Calculated properties

BaLu2O4 (No. 62), H(i) defect
functional: HSE06
(+/-) level relative to the valence band maximum: 3.68 eV
(+/-) level's depth below the conduction band minimum: 1.04 eV

2H-MoS2 (P63/mmc), Ni on Mo's site
functional: r²SCAN+rVV10 with HSE06 band edges
(+/0) level relative to the valence band maximum: 0.03 eV
(+/0) level's depth below the conduction band minimum: 1.45 eV
(0/-) level relative to the valence band maximum: 0.59 eV
(0/-) level's depth below the conduction band minimum: 0.88 eV
(-/2-) level relative to the valence band maximum: 1.24 eV
(-/2-) level's depth below the conduction band minimum: 0.23 eV

BiB2O4F (No. 145), Be(B) defect, site 3a at 0.02 0.4 0.45
functional: HSE06
remark: further charges may be stable
(0/-) level relative to the valence band maximum: 0.76 eV
(0/-) level's depth below the conduction band minimum: 5.19 eV

PbTi2O6 (No. 12), N(O) defect, site 4i at 0.35 0 0.89
functional: r²SCAN with HSE06 band edges
(3+/2+) level relative to the valence band maximum: 1.14 eV
(3+/2+) level's depth below the conduction band minimum: 1.08 eV

beta-barium hexafluorozirconate, O(F) defect, site 8m at 0 0.07 0.16
functional: HSE06
remark: further charges may be stable
(3+/+) level relative to the valence band maximum: 1.25 eV
(3+/+) level's depth below the conduction band minimum: 7.47 eV
(+/0) level relative to the valence band maximum: 2.53 eV
(+/0) level's depth below the conduction band minimum: 6.19 eV
(0/-) level relative to the valence band maximum: 3.56 eV
(0/-) level's depth below the conduction band minimum: 5.15 eV

DyPSe3S (No. 2), Dy(i) defect
functional: HSE06
remark: 4f levels left out
(3+/+) level relative to the valence band maximum: 0.70 eV
(3+/+) level's depth below the conduction band minimum: 1.43 eV

alpha-calcium fluoride, nearest-neighbor O(F)–V(Ca) pair
functional: PBE0
remark: the host may rearrange around O_F–v_Ca(-1); O_F–v_Ca can rearrange into a lower defect
(-/2-) level relative to the valence band maximum: 4.12 eV

AlGeO3 (No. 162), H(i) defect
functional: HSE06
(+/-) level relative to the valence band maximum: 3.71 eV
(+/-) level's depth below the conduction band minimum: 1.32 eV

a-La40O60, Nb(La) defect, mean over sites
functional: r2SCAN
remark: the same calculation in HSE06 failed its lab check; a learned potential made the glass
(2+/+) level relative to the valence band maximum: 3.07 eV
(+/0) level relative to the valence band maximum: 3.09 eV
(0/-) level relative to the valence band maximum: 3.42 eV
(2+/0) level relative to the valence band maximum: 3.08 eV
(+/-) level relative to the valence band maximum: 3.25 eV

Tl3BSe3 (No. 11), Br(Se) defect, site 4f at 0.25 0.58 0.17
functional: r²SCAN+rVV10 with HSE06 band edges
(+/0) level relative to the valence band maximum: 1.23 eV
(+/0) level's depth below the conduction band minimum: 0.01 eV

RbTi2Br9 (No. 13), Nb(Ti) defect
functional: r²SCAN+rVV10 with HSE06 band edges
(+/0) level relative to the valence band maximum: 1.54 eV
(+/0) level's depth below the conduction band minimum: 1.15 eV
(0/-) level relative to the valence band maximum: 2.46 eV

Cd4ZnSe5 (No. 160), Fe(Zn) defect
functional: HSE06
(+/0) level relative to the valence band maximum: 0.16 eV
(+/0) level's depth below the conduction band minimum: 1.41 eV

Sr2BiScO6 (No. 14), H(i) defect
functional: r²SCAN with HSE06 band edges
remark: further charges may be stable
(+/-) level relative to the valence band maximum: 2.93 eV
(+/-) level's depth below the conduction band minimum: 0.78 eV

cubic yttrium oxide, O(i) defect
functional: HSE06
(2+/+) level relative to the valence band maximum: 0.50 eV
(2+/+) level's depth below the conduction band minimum: 5.16 eV
(+/0) level relative to the valence band maximum: 0.80 eV
(+/0) level's depth below the conduction band minimum: 4.86 eV
(0/2-) level relative to the valence band maximum: 2.05 eV
(0/2-) level's depth below the conduction band minimum: 3.61 eV

Na5Pr4Si4O16F (No. 82), Al(Si) defect
functional: r²SCAN with HSE06 band edges
remark: 4f levels left out
(0/-) level relative to the valence band maximum: 1.32 eV
(0/-) level's depth below the conduction band minimum: 4.92 eV

HgCdSeS (R3m), Hg vacancy
functional: HSE06
remark: further charges may be stable
(2+/0) level relative to the valence band maximum: 0.30 eV
(2+/0) level's depth below the conduction band minimum: 0.39 eV
(0/2-) level relative to the valence band maximum: 0.48 eV
(0/2-) level's depth below the conduction band minimum: 0.21 eV